Calculated properties

We ran r2SCAN with HSE06 band edges on crystalline TiZrN2 on amorphous HfO2 with 2 O/nm² between them (remark: a learned potential made the glass; doubtful) and found that its barrier height ΦBp is 3.867 eV.
When the crystalline Mo3NbC4–a-Al2O3 interface, with 4.5 O/nm² at the interface is calculated with r2SCAN with HSE06 band edges (remark: a learned potential made the glass; doubtful), the barrier height ΦBp is 3.798 eV.
When the crystalline Pd3Ir–a-HfSiO4 interface is calculated with r2SCAN with HSE06 band edges (remark: a learned potential made the glass; doubtful), the barrier height ΦBp is 3.573 eV.
When the largely disordered LaPt–a-ZrO2 interface, with 4.5 O/nm² at the interface is calculated with r2SCAN with HSE06 band edges (remark: a learned potential made the glass; doubtful), the barrier height ΦBp is 4.226 eV.
We ran r2SCAN with HSE06 band edges on the crystalline CdSc–a-HfO2 interface (remark: a learned potential made the glass; doubtful) and found that its barrier height ΦBp is 4.50 eV.
When the crystalline Pt3Ta–a-HfO2 interface, with 4.5 O/nm² at the interface is calculated with r2SCAN with HSE06 band edges (remark: a learned potential made the glass; doubtful), the barrier height ΦBp is 2.495 eV.
We ran r2SCAN with HSE06 band edges on the crystalline Zr3YC4–a-ZrO2 interface, with 2 O/nm² at the interface (remark: a learned potential made the glass; doubtful) and found that its barrier height ΦBp is 4.324 eV.
When the crystalline CuV–a-Al2O3 interface, with 7 O/nm² at the interface is calculated with r2SCAN with HSE06 band edges (remark: a learned potential made the glass; doubtful), the barrier height ΦBp is 4.068 eV.
When the CdHf–a-ZrO2 interface is calculated with r2SCAN with HSE06 band edges (remark: a learned potential made the glass; doubtful), the barrier height ΦBp is 4.17 eV.
We ran r2SCAN with HSE06 band edges on the crystalline Ti3YC4–a-Al2O3 interface (remark: a learned potential made the glass; doubtful) and found that its barrier height ΦBp is 5.004 eV.
We ran r2SCAN with HSE06 band edges on the Be3Mo–a-ZrO2 interface (remark: a learned potential made the glass; doubtful) and found that its barrier height ΦBp is 4.08 eV.
When the a-Ta0.8Si0.2O2.4/4H-SiC interface is calculated with r2SCAN with hybrid band edges (remark: a learned potential made the glass), the valence-band offset ΔEv (hole barrier) is 2.281 eV.